{"formula": "MoSn15Ge32Si16", "sg": "P-4", "xc": "r²SCAN", "unit cell volume [Å³]": 1571, "number of formula units Z": 1, "volume per atom [Å³]": 24.54}
{"formula": "gallium tantalate", "sg": "Cmmm, No. 65", "xc": "GGA-PBEsol", "unit cell volume (Z = 2) [Å³]": 131.3, "volume per atom [Å³]": 10.94}
{"formula": "HfW3Se8", "sg": "P1, No. 1", "xc": "MACE-MPA-0 (machine-learned potential)", "cell volume [Å³]": 244.2, "number of formula units Z": 1, "volume per atom [Å³]": 20.35}
{"formula": "TiVFe4Si2", "sg": "R-3m, No. 166", "xc": "r²SCAN", "volume of the conventional unit cell (hexagonal axes) [Å³]": 268.6, "number of formula units Z": 3, "volume per atom [Å³]": 11.19}